## Sr3GeO4 (space group Pa-3)
DFT-r2SCAN results
density ρ: 5.06 g/cm^3
crystal binding energy relative to isolated atoms: 5.22 eV atom⁻¹